First-principles data

At the r2SCAN level, perovskite SrTaO2N (I4/mcm) (remark: In frozen waves, with the same functional and other k-points, the mode nearest to the one at 62i cm⁻¹ lies at 44i, so that frequency is doubtful) shows a percent change of axes for 1 percent of volume (a) of 0.39 and a percent change of axes for 1 percent of volume (c) of 0.21.

At the r2SCAN+U level, tetragonal Mn2Ca3O7 shows a percent change of axes for 1 percent of volume (a) of 0.33 and a percent change of axes for 1 percent of volume (c) of 0.34.

According to r2SCAN, clinoenstatite (MgSiO3) (P21/c) has a percent change of axes for 1 percent of volume (a) of 0.20, a percent change of axes for 1 percent of volume (b) of 0.41 and a percent change of axes for 1 percent of volume (c) of 0.34.

At the r2SCAN+rVV10 level, NiAs-type MgTe (P6_3/mmc, hexagonal) shows a percent change of axes for 1 percent of volume (a) of 0.34 and a percent change of axes for 1 percent of volume (c) of 0.32.

According to r2SCAN, MoIn6O12 (R-3, rhombohedral) has a percent change of axes for 1 percent of volume (a) of 0.36 and a percent change of axes for 1 percent of volume (c) of 0.28.

According to r2SCAN, Y2CaS4 (Pnma, orthorhombic) has a percent change of axes for 1 percent of volume (a) of 0.32, a percent change of axes for 1 percent of volume (b) of 0.30 and a percent change of axes for 1 percent of volume (c) of 0.38.

At the r2SCAN level, Ru2Si3 (Pbcn, orthorhombic) shows a percent change of axes for 1 percent of volume (a) of 0.38, a percent change of axes for 1 percent of volume (b) of 0.28 and a percent change of axes for 1 percent of volume (c) of 0.34.

According to r2SCAN, CuBaO2 (Cmcm, orthorhombic) has a percent change of axes for 1 percent of volume (a) of 0.60, a percent change of axes for 1 percent of volume (b) of 0.12 and a percent change of axes for 1 percent of volume (c) of 0.29.

At the r2SCAN+U level, orthorhombic FeYO3 (Pnma, orthorhombic) shows a percent change of axes for 1 percent of volume (a) of 0.26, a percent change of axes for 1 percent of volume (b) of 0.40 and a percent change of axes for 1 percent of volume (c) of 0.34.

According to r2SCAN, GaLa3O6 (Cmc2_1, orthorhombic) has a percent change of axes for 1 percent of volume (a) of 0.38, a percent change of axes for 1 percent of volume (b) of 0.39 and a percent change of axes for 1 percent of volume (c) of 0.23.

According to r2SCAN, NiNbSi (Pnma, orthorhombic) has a percent change of axes for 1 percent of volume (a) of 0.35, a percent change of axes for 1 percent of volume (b) of 0.31 and a percent change of axes for 1 percent of volume (c) of 0.34.

At the r2SCAN+U level, Ni3ZnO7 (R-3, rhombohedral) shows a percent change of axes for 1 percent of volume (a) of 0.13 and a percent change of axes for 1 percent of volume (c) of 0.74.

At the r2SCAN level, B-V2O5 (C2/c, monoclinic) shows a percent change of axes for 1 percent of volume (a) of 0.13, a percent change of axes for 1 percent of volume (b) of 0.26 and a percent change of axes for 1 percent of volume (c) of 0.54.

At the r2SCAN+rVV10 level, orthorhombic antiperovskite Ba3GeO shows a percent change of axes for 1 percent of volume (a) of 0.39, a percent change of axes for 1 percent of volume (b) of 0.34 and a percent change of axes for 1 percent of volume (c) of 0.27.

At the r2SCAN level, SnSrSiO5 (C2/c, monoclinic) shows a percent change of axes for 1 percent of volume (a) of 0.48, a percent change of axes for 1 percent of volume (b) of 0.18 and a percent change of axes for 1 percent of volume (c) of 0.42.

According to r2SCAN, V3LaO9 (P2_1/m, monoclinic) has a percent change of axes for 1 percent of volume (a) of 0.63, a percent change of axes for 1 percent of volume (b) of 0.18 and a percent change of axes for 1 percent of volume (c) of 0.09.

According to r2SCAN, GaRh2La2 (Cmce, orthorhombic) has a percent change of axes for 1 percent of volume (a) of 0.31, a percent change of axes for 1 percent of volume (b) of 1.08 and a percent change of axes for 1 percent of volume (c) of -0.40.

At the r2SCAN level, Bi6O8S (R-3) shows a percent change of axes for 1 percent of volume (a) of 0.33 and a percent change of axes for 1 percent of volume (c) of 0.34.

At the r2SCAN level, Mn2ThGe2 (I4/mmm, tetragonal) shows a percent change of axes for 1 percent of volume (a) of 0.29 and a percent change of axes for 1 percent of volume (c) of 0.42.

According to r2SCAN, V4NiS8 (C2/m, monoclinic) (remark: In frozen waves, with the same functional and other k-points, the mode nearest to the one at 245i cm⁻¹ lies at 286i, so that frequency is doubtful) has a percent change of axes for 1 percent of volume (a) of 0.49, a percent change of axes for 1 percent of volume (b) of 0.27 and a percent change of axes for 1 percent of volume (c) of 0.36.

According to r2SCAN, CaS2C2N2 (C2/c, monoclinic) has a percent change of axes for 1 percent of volume (a) of 0.58, a percent change of axes for 1 percent of volume (b) of 0.18 and a percent change of axes for 1 percent of volume (c) of 0.24.

At the r2SCAN level, Y6TaO12 (R-3) (remark: In frozen waves, with the same functional and other k-points, the mode nearest to the one at 87 cm⁻¹ lies at 117, so that frequency is doubtful) shows a percent change of axes for 1 percent of volume (a) of 0.33 and a percent change of axes for 1 percent of volume (c) of 0.34.

According to r2SCAN, CaTiSiO5 (C2/c) has a percent change of axes for 1 percent of volume (a) of 0.50, a percent change of axes for 1 percent of volume (b) of 0.20 and a percent change of axes for 1 percent of volume (c) of 0.40.

At the r2SCAN level, CoTiP (Pnma, orthorhombic) shows a percent change of axes for 1 percent of volume (a) of 0.35, a percent change of axes for 1 percent of volume (b) of 0.33 and a percent change of axes for 1 percent of volume (c) of 0.32.